Crystal; Functional; Remark; Phonon entropy Sph (T = 300 K) [k_B per atom]; Zero point energy EZP [meV per atom]
glassy Zn29.9In11.5Al4.6O54; r²SCAN+rVV10; a learned potential made the glass; 2.68; 61.3
melt-quenched amorphous Fe7Co2B; r2SCAN; "a learned potential made the glass; some cells are partly ordered"; 3.32; 42.0
glassy AsTeS (atomic ratio As:Te:S = 40:25:35); r²SCAN+rVV10; a learned potential made the glass; 4.76; 30.1
glassy SiN0.786 (mass density 2.637 g cm⁻³); r²SCAN+rVV10; a learned potential made the glass; 1.49; 96.2
amorphous Ge22Sn12Te66; r²SCAN+rVV10; a learned potential made the glass; 5.86; 18.6
glassy Zr27.9Ta3Si2O67.2; r²SCAN+rVV10; a learned potential made the glass; 2.21; 70.8
glassy Nb18Ta10.6O71.4; r²SCAN+rVV10; a learned potential made the glass; 2.43; 71.4
glassy Al29.7Mg11.2Sr7.8O27.2N24.1; r²SCAN+rVV10; a learned potential made the glass; 1.89; 81.9
glassy C:H (50 at.% C and 50 at.% H, mass density 1.605 g cm⁻³); r²SCAN+rVV10; a learned potential made the glass; 0.692; 237
glassy GeSbTeSe (atomic ratio Ge:Sb:Te:Se = 28:5:24:43); r²SCAN+rVV10; a learned potential made the glass; 5.17; 24.9
glassy Al29.9Zr8.4O61.7; r²SCAN+rVV10; a learned potential made the glass; 1.72; 85.5
glassy GeAsTeS (atomic ratio Ge:As:Te:S = 7:7:63:23); r²SCAN+rVV10; "a learned potential made the glass; the alloy has partly unmixed"; 5.42; 24.3
glassy Si21.7Al9.6B4.3O64.3; r²SCAN+rVV10; a learned potential made the glass; 1.70; 104
glassy Ta25.1La4.8O70.1; r²SCAN+rVV10; a learned potential made the glass; 2.57; 69.2
glassy Hf31.6Al7.9O31.5N29; r²SCAN+rVV10; a learned potential made the glass; 2.36; 71.6
glassy Si20.5Ca6.3P5.9Al2.1O65.2; r²SCAN+rVV10; a learned potential made the glass; 1.86; 98.5
glassy GeAsTe (atomic ratio Ge:As:Te = 25:24:51); r²SCAN+rVV10; a learned potential made the glass; 5.35; 22.7
glassy Si18.6Ge9.3Al6.5O65.6; r²SCAN+rVV10; "a learned potential made the glass; the cells have voids"; 1.90; 95.1
amorphous Co50Fe21Si17Nb12; r2SCAN; a learned potential made the glass; 3.40; 39.7
glassy Zr28.3Ba7.5O64.2; r²SCAN+rVV10; a learned potential made the glass; 2.53; 63.4
glassy Al27.6Y12.4O60; r²SCAN+rVV10; a learned potential made the glass; 1.92; 81.5
glassy Si19.9Ti5.9P4.6Zr2.3O67.4; r²SCAN+rVV10; a learned potential made the glass; 1.84; 97.5
amorphous In60Zn40 oxide; r²SCAN+rVV10; a learned potential made the glass; 2.78; 58.4
melt-quenched amorphous CoNiHfTa (atomic ratio Co:Ni:Hf:Ta = 49:27:16:8); r2SCAN; a learned potential made the glass; 4.01; 32.1